Formula	Symmetry	Functional	Result
CaPtGa6	P4/mmm	DFT-r2SCAN	bulk elastic modulus 81 GPa
monoclinic Sr2CaYS4	P2/m	DFT-r2SCAN	principal component of the electric field gradient at the calcium site 0.49 ×10²¹ V/m²; (Vxx − Vyy)/Vzz at the Ca site 0.02; abs(CQ) for Ca 0.487 MHz; highest Ca NQR frequency 0.104 MHz; principal component of the electric field gradient at the yttrium site 0.81 ×10²¹ V/m²; (Vxx − Vyy)/Vzz at the Y site 0.56
tetragonal GdYZn2As2O2	P4mm	DFT-r2SCAN	O 2p PDOS per atom integrated over occupied states 4.9; band center ε_2p − E_VBM of occupied O states -4.30 eV
cubic Fe8Co4GaGe3	P-43m	DFT-PBEsol	DOS within ~0.4 eV of EF 0.666 states/eV per atom; spin polarisation near the Fermi level 2.96 %; Hill shear modulus 79.47 GPa; aggregate Young's modulus Y (VRH) 213.0 GPa; C11 265.3 GPa; C12 200.6 GPa
rhombohedral PdSe2	R-3m	r2SCAN+rVV10	intensity reflection coefficient at 450 nm 63 %; intensity reflection coefficient at 550 nm 58 %; intensity reflection coefficient at 633 nm 58 %; intensity reflection coefficient at 650 nm 58 %
Li4MgGa	P6/mmm	DFT-r2SCAN	mean Bader effective charge QB of Li 0.83 e; mean Bader effective charge QB of Mg -0.07 e; mean Bader effective charge QB of Ga -3.25 e
tetragonal CaZr4Rh5	P4/mmm	DFT-r2SCAN	resistivity–mean free path product along the worst axis 14.6 ×10⁻¹⁶ Ω m²
tetragonal Ba2CuO2Se	P4/mmm	DFT-r2SCAN	average atomic basin volume of barium from Bader analysis 23.9 Å3; average atomic basin volume of copper from Bader analysis 12.0 Å3; average atomic basin volume of oxygen from Bader analysis 12.7 Å3; average atomic basin volume of selenium from Bader analysis 35.5 Å3